Calculations on ReAgKBrCl5 (space group P1, triclinic) with PBEsol yield a largest local spin magnetic moment μ_spin of 2.090 μ_B and an alloy formation enthalpy from the P312 parent compounds KAgReCl6 and KAgReBr6 of -0.809 meV/atom.

Calculations on Al0.5Si0.5O0.39N0.91/4H-SiC with dielectric-dependent PBE0 (remark: a learned potential made the glass) yield a theoretical gate dielectric bandgap of 4.91 eV.

Calculations on Ga2Co3Ta (space group P-3m1, trigonal) with r²SCAN yield a Ga 4p PDOS per atom integrated over occupied states of 2.5 and a gallium 4p band centre (filled states only, Fermi level at zero) of -4.04 eV.

With r2SCAN+rVV10, we obtain for C13H11ClN2O2 (space group P-1, triclinic) a C 2p PDOS per atom integrated over occupied states of 2.8, an occupied C 2p band centre relative to the VBM of -5.04 eV, a H 1s PDOS per atom integrated over occupied states of 0.7, an occupied H 1s band centre relative to the VBM of -6.08 eV, an O 2p PDOS per atom integrated over occupied states of 4.3 and an occupied O 2p band centre relative to the VBM of -4.07 eV.